DFT results

Compound & Space group & Functional & Remark & Result \\
\hline
YMg$_{2}$Ag & Cmcm & DFT (r2SCAN) & - & unscreened free-electron (Drude) plasma energy 4.07 eV; smallest principal Drude plasma energy ħω_p 3.43 eV; energy of the lowest plasmon mode 10.65 eV; −ε$_{1}$/ε$_{2}$ at 633 nm 0.80; solar energy absorption of an opaque layer 31 %; luminous transmittance of a 10 nm thick film 27 % \\
hexagonal perovskite Ba$_{5}$Ta$_{4}$O$_{15}$(0001) surface & - & r²SCAN+rVV10 & - & surface electron affinity (semilocal DFT) 1.58 eV; surface ionization energy (IE) calculated with a semilocal XC functional 5.16 eV \\
Mg$_{2}$VO$_{3}$ & C2/m & r²SCAN+U & - & calculated E$_{gap}$ 2.7 eV \\
PbSiGe2 & C2/m & DFT (LDA) & - & density of states within about 0.2 eV of the Fermi energy 0.041 states/eV per atom \\
PaN(111) grown on Sn(101) & - & r²SCAN+rVV10 & - & ideal work of separation 2.69 J/m^2; minimum interfacial distance 3.24 Å; work function difference (film minus the substrate) -0.58 eV \\
PtAgSb6 & C2/m & r²SCAN+rVV10 & - & occupation n_5d per Pt atom 9.0; centroid of the occupied Pt 5d PDOS (E$_{F}$ = 0) -4.24 eV; occupation n_4d per Ag atom 9.7; centroid of the occupied Ag 4d PDOS (E$_{F}$ = 0) -5.46 eV; occupation n_5s per Sb atom 1.8; centroid of the occupied Sb 5s PDOS (E$_{F}$ = 0) -9.55 eV \\
BaTm$_{2}$O$_{4}$ & Pnma & r²SCAN shifted to the HSE06 gap & - & refractive index along the a axis at 589 nm 1.96; n$_{b}$(589 nm) 1.99; n (E ∥ c, λ = 589 nm) 1.97 \\
BaTm2S4 & Pnma & hybrid DFT (HSE06) & 4f levels left out & calculated E$_{gap}$ 2.6 eV \\
SrBi$_{2}$Ta$_{2}$O$_{9}$(100) grown on PbSb$_{2}$O$_{6}$(10$\bar{1}$2) & - & r²SCAN+rVV10 & - & minimum interfacial distance 2.03 Å \\
LuNpO$_{4}$ & P4/mmm & hybrid DFT (HSE06) & - & calculated E$_{gap}$ 2.2 eV \\
RbFe(SO4)2 & P-3 & r²SCAN+U & - & square root of the c-axis mean-square displacement (MSD) of O at 298 K 0.130 Å; O RMS displacement ⊥ c at 298 K 0.109 Å \\
SnPb$_{5}$Te$_{6}$ & P$\bar{3}$1m & HSE03 & - & maximum zone-centre vibrational frequency of the computational cell 107.7 1/cm; enthalpy of mixing ΔH$_{mix}$ from the P63/mmc end members PbTe and SnTe 1.932 meV per atom \\